| crystal | space group | method | result |
|---|---|---|---|
| Hg4ZnS4Te | Imm2 | hybrid DFT (HSE06) | unit cell volume 526.3 Å³; number of formula units Z 2; volume per atom 26.31 Å³ |
| LiIn(IO3)4 | P-1 | HSE06+D3 | unit cell volume (18 atoms) 263.3 Å³ |
| MgPd5Ga2 | Fmmm | DFT-PBEsol | unit cell volume 467.4 Å³; number of formula units Z 4; volume per atom 14.61 Å³ |
| YPt2Ga2 | I4/mmm | PET-OMAD-S (machine-learned potential) | unit cell volume (10 atoms) 176.1 Å³ |
| AuInGeSe4 | I-4 | WC | unit cell volume (Z = 2) 359.2 Å³; volume per atom 25.66 Å³ |
| Zr6Al2BC | R-3m | DFT-PBEsol | unit cell volume (hexagonal axes) 1115 Å³; number of atoms in the cell 60 |
| NiB | Cmcm | PET-OMAD-S (machine-learned potential) | unit cell volume 62.79 Å³; number of atoms in the cell 8 |
| Ba2GeO4 | Ama2 | DFT (r2SCAN) | unit cell volume 502.5 Å³; number of atoms in the cell 28 |
| Li3Zn2SbO6 | C2/m | r²SCANh | unit cell volume 228.5 Å³; number of formula units Z 2 |
| Ga2PAs | C2/m | PET-OMat-S+D3(BJ) (machine-learned potential) | unit cell volume 349.0 Å³; number of formula units Z 4; volume per atom 21.81 Å³ |
| CaPtSn2 | Immm | DFT (r2SCAN) | unit cell volume (Z = 8) 773.8 Å³ |
| In2PSb | P3m1 | DFT-PBEsol | unit cell volume 357.9 Å³; number of atoms in the cell 12 |
| RbAuSe | Cmcm | hybrid DFT (HSE06) | unit cell volume (12 atoms) 414.5 Å³ |
| AcAuGe | P63/mmc | DFT (r2SCAN) | unit cell volume (Z = 2) 155.6 Å³ |
| TaMo3S7Te | P3m1 | r²SCAN+D3(BJ) | unit cell volume (12 atoms) 227.8 Å³ |
| LaYO3 | P3m1 | DFT (LDA) | unit cell volume 71.74 Å³; number of atoms in the cell 5 |
| LiPdH | P4/mmm | DFT (r2SCAN) | unit cell volume (3 atoms) 29.91 Å³ |
| Hf4MoPd | P4/mmm | DFT (r2SCAN) | unit cell volume 115.5 Å³; number of atoms in the cell 6 |
| HfZrPt2Se8 | C2/m | PBE+D3(BJ) | unit cell volume 535.0 Å³; number of formula units Z 2 |
| Ta2Fe2BiSb | P-4m2 | MACE-MPA-0 (machine-learned potential) | unit cell volume 104.8 Å³; number of formula units Z 1 |
| MoSSe | Pnnm | r²SCAN+D3(BJ) | unit cell volume 230.5 Å³; number of formula units Z 4 |
| InGaAl2AsPSb2 | P1 | DFT (r2SCAN) | unit cell volume 212.5 Å³; number of atoms in the cell 8 |
| HfPtGa | P63/mmc | DFT-PBEsol | unit cell volume (6 atoms) 98.97 Å³; volume per atom 16.49 Å³ |
| BaLi4P2 | Cmmm | DFT (LDA) | unit cell volume (14 atoms) 271.4 Å³ |